Computed values

RbMgRhCl6 (P312) | PET-OMAD-S (machine-learned potential) | average volume per atom: 27.5 Å^3/atom
Sm3CoGaS7 (P63) | r²SCAN | density-of-states mass of conduction electrons: 5.0 m_0 | electron effective density of states (Nc) at 300 K: 2.8e+20 cm^-3 | splitting between the lowest CB and the next like-spin CB: 0.44 eV | hole effective mass: 5.7 m_0 | hole DOS mass mdh: 4.9 m_0 | VB effective density of states at 300 K: 2.7e+20 cm^-3
Ni8Pt3Ga (Cm) | r²SCAN | plasma frequency: 4.43 eV | RMS Fermi velocity: 3.37 ×10⁵ m/s | electrical resistivity times electron MFP: 10.7 ×10⁻¹⁶ Ω m² | minimum plasma frequency: 3.89 eV | maximum Drude plasma frequency: 5.25 eV | electrical resistivity times electron mean free path (ρ·λ) for transport along the best axis: 7.04 ×10⁻¹⁶ Ω m²
Ca3Co5Al2Si5 (I4mm) | r²SCAN | magnetization M: 0.00 μ_B/atom
Fe2NiGaN (P4/mmm) | r²SCAN | elastic constant C11: 344 GPa | elastic constant C12: 78.3 GPa | elastic constant C13: 103 GPa | elastic constant C33: 351 GPa | elastic constant C44: 77.2 GPa | elastic constant C66: 73.0 GPa
InSnO2 (R-3m), (01-15) surface | RPBE | workfunction: 4.02 eV
monolayer BiOI on NbSe2 | r²SCAN+rVV10 | unrelaxed work of separation W_sep: 0.241 J/m² | interlayer distance: 3.56 angstrom | contact work function: 5.78 eV | vacuum level (VL) shift due to the added sheet: -0.141 eV
PdCu3Au (C2/c) | r²SCAN | elastic constant C44: 57.8 GPa | elastic constant C55: 33.3 GPa | elastic constant C66: 67.5 GPa | elastic constant C15: 27.3 GPa | elastic constant C25: -21.2 GPa | elastic constant C35: 4.2 GPa
Al5C3N (P63mc), B on C's site, site 2a at 0 0 0.35 | r²SCAN with HSE06 band edges | E(0/-1) - E_VBM: 0.16 eV | E_CBM - E(0/-1): 1.47 eV
Y2UPuP4 (P2/m) | r²SCAN | heat of formation: -1.66 eV atom⁻¹
amorphous lutetium niobate/4H-SiC heterojunction | r²SCAN with hybrid band edges (remark: a learned potential made the glass) | valence band offset Ev(4H-SiC) − Ev(LuNbO4): 2.407 eV
HfSn2Se6, two-dimensional (2D) nanosheet, at the lattice parameters of HfSn2S6 | HSE06 | theoretical energy band gap: 0.93 eV